Simulation summary

Calculations on wurtzite-derived zinc antimony nitride with DFT-r2SCAN yield a total magnetic moment per formula unit of 0.00 μB.
Calculations on NaCuCdGeS4 [I-4] with HSE06+D3 yield a magnetic moment per formula unit of 0.00 μB.
Calculations on L12 NiPt3 with MN15-L (remark: doubtful: the run may have ended in a false, metastable or unconverged electronic or spin state) yield a magnetic moment of 0.00 μB per formula unit.
With DFT-PBEsol, we obtain for Nd2Co2Al [Immm] (remark: 4f moments left out) a total spin moment per formula unit of 0.00 μB.
Calculations on KAgS [Cmcm] with DFT-PBE yield a magnetic moment of 0.00 μB/formula unit.
With revTPSS, we obtain for Co4Pt3Pd [Pmmm] (remark: another spin order may be lower) a magnetic moment of 9.07 μB per formula unit.
Calculations on NbZn2 [P63/mmc] with DFT-r2SCAN yield a magnetic moment of 0.00 μB/formula unit.
With DFT-PBEsol, we obtain for Co7Rh [I4/mmm] (remark: doubtful: it relaxed to a cell whose proportions differ from the given one's by over 8%; another spin order may be lower) a magnetic moment of 13.06 μB per formula unit.
With DFT-r2SCAN, we obtain for aluminum phosphate [I-4] a magnetic moment of 0.00 μB per formula unit.
With DFT-r2SCAN, we obtain for FePd5Te [P4/mmm] a magnetic moment per formula unit of 0.00 μB.
Calculations on SmCsSe2 [R-3m] with DFT-HSE06 (remark: other calculations of this phase find no net moment) yield a net moment per formula unit of 5.0 μB.
With DFT-r2SCAN, we obtain for Eu5Cr2O12 [C2/m] a magnetic moment of 33.00 μB per formula unit.
Calculations on Co3OF4 [Imm2] with r²SCAN+U yield a total spin moment of 0.00 μB per formula unit.
Calculations on VNiSi2 [Pnnm] with DFT-r2SCAN yield a total spin moment per formula unit of 0.00 μB.
With DFT-HSE06, we obtain for MgMnCu2N [P4/mmm] a net magnetic moment of 0.00 μB/formula unit.
Calculations on Y4SbTe3 [Pm-3m] with DFT-r2SCAN yield a total spin moment of 0.00 μB per formula unit.
Calculations on MgRuO4 [I41/amd] with DFT-HSE06 yield a magnetic moment of 0.00 μB per formula unit.
With DFT-r2SCAN, we obtain for PbSnSbO6 [P312] a total spin moment of 0.00 μB/formula unit.
Calculations on Co5Si9P [I-4] with DFT-r2SCAN yield a net moment m per formula unit of 0.00 Bohr magnetons.
Calculations on K2EuSiSe5 [P21/c] with r²SCAN+D3 yield a net moment m per formula unit of 7.00 Bohr magnetons.
With DFT-r2SCAN, we obtain for Al3O4(OH) [C2] a net moment per formula unit of 0.00 μB.
Calculations on Zr3In2N [P4132] with DFT-r2SCAN (remark: the magnetic order is undecided) yield a magnetic moment of 0.44 μB per formula unit.
With DFT-r2SCAN, we obtain for Ba3Ti3O8 [C2/m] a magnetic moment of 0.99 μB per formula unit.
With DFT-r2SCAN, we obtain for Nd4TaNb3O16 [P2] (remark: 4f moments left out) a magnetic moment of 0.00 μB/formula unit.